{"compound": "ZrNbO4", "space_group": "P-4m2, no. 115", "method": "MACE-MPA-0 (machine-learned potential)", "volume of the conventional unit cell [Å³]": 67.84, "number of atoms in the cell": 6, "volume per atom [Å³]": 11.31}
{"compound": "rocksalt PbSe", "space_group": "Fm-3m, no. 225", "method": "TPSS", "cell volume (8 atoms) [Å³]": 236.3, "volume per atom [Å³]": 29.53}
{"compound": "Fe2Co3", "space_group": "R-3m, no. 166", "method": "DFT (PBEsol)", "remark": "not the ground state", "unit cell volume (hexagonal axes, Z = 3) [Å³]": 158.0}
{"compound": "SiTe2", "space_group": "Ibam, no. 72", "method": "rev-vdW-DF2", "conventional cell volume [Å³]": 409.4, "number of atoms in the cell": 12, "volume per atom [Å³]": 34.12}
{"compound": "YRe2GeC", "space_group": "Cmcm", "method": "rev-vdW-DF2", "unit-cell volume [Å³]": 322.2, "number of atoms in the cell": 20}
{"compound": "CrIn2Se2S2", "space_group": "Imma, no. 74", "method": "DFT (PBEsol)", "cell volume V (28 atoms) [Å³]": 641.4, "volume per atom [Å³]": 22.91}
{"compound": "ZrB12", "space_group": "Fm-3m, no. 225", "method": "PET-MAD-S 1.6 (machine-learned potential)", "conventional cell volume (52 atoms) [Å³]": 405.3}
{"compound": "Cu2MgSnS4", "space_group": "I-42m, no. 121", "method": "vdW-DF3-opt2", "unit-cell volume (16 atoms) [Å³]": 331.1}
{"compound": "Al2GaBAs4", "space_group": "P-42m, no. 111", "method": "DFT (PBEsol)", "unit-cell volume (Z = 1) [Å³]": 162.5, "volume per atom [Å³]": 20.32}
{"compound": "Sr4Ti3O10", "space_group": "I4/mmm", "method": "r2SCAN+rVV10", "unit-cell volume (Z = 2) [Å³]": 425.3}
{"compound": "(NH4)3CuAl4(NH3)F16", "space_group": "P1, no. 1", "method": "r2SCAN meta-GGA", "unit cell volume (Z = 1) [Å³]": 339.2, "volume per atom [Å³]": 8.480}
{"compound": "BaZr6S8", "space_group": "R-3, no. 148", "method": "DFT (PBE)", "cell volume V (hexagonal axes, Z = 3) [Å³]": 1092}
{"compound": "IrRu7", "space_group": "Fm-3m, no. 225", "method": "r2SCAN meta-GGA", "volume of the conventional unit cell (Z = 4) [Å³]": 438.1}
{"compound": "CdHgZn2S4", "space_group": "Ama2, no. 40", "method": "N12", "unit cell volume [Å³]": 705.0, "number of formula units Z": 4}
{"compound": "LiBH4", "space_group": "P2_13, no. 198", "method": "rev-vdW-DF2", "cell volume [Å³]": 192.0, "number of atoms in the cell": 24, "volume per atom [Å³]": 8.000}
{"compound": "Sn2SeTe", "space_group": "R-3m, no. 166", "method": "DFT (PBE)", "cell volume (hexagonal axes) [Å³]": 368.1, "number of formula units Z": 3, "volume per atom [Å³]": 30.67}